Calculated properties

Zn2InPSe2 [P3m1, no. 156], temperature: 300 by r²SCAN+rVV10 => largest eigenvalue of κ_lat (r2SCAN, phonon BTE, T = 300 K) 14.44 W/(m K), direction-averaged phonon thermal conductivity of the isotopically pure crystal at 300 K from the Boltzmann transport equation with r2SCAN 14.40 W/(m K), relative weight of four-phonon processes in the scattering of heat-conducting phonons at 300 K (r2SCAN Boltzmann transport) 16.6 %, Λ_50 at 300 K (phonon BTE, r2SCAN) 120.2 nm, phononic thermal conductivity κ_ph parallel to the crystallographic a axis at 300 K from the BTE at the r2SCAN level 14.44 W/(m K), b-axis lattice thermal conductivity at 300 K from the Boltzmann transport equation with r2SCAN 14.44 W/(m K)
ordered CdSb0.5As0.5 [P21/c, no. 14] by r²SCAN+rVV10 => largest eigenvalue of κ_lat (r2SCAN, phonon BTE, T = 300 K) 0.65 W/(m K)
sulvanite-type Cu3TaSe4 [P-43m] by r²SCAN+rVV10 => largest eigenvalue of κ_lat (r2SCAN, phonon BTE, T = 300 K) 6.29 W/(m K)
rubidium lead oxide (Rb2Pb4O7) [P-1, no. 2] by r²SCAN => largest eigenvalue of κ_lat (r2SCAN, phonon BTE, T = 300 K) 3.00 W/(m K)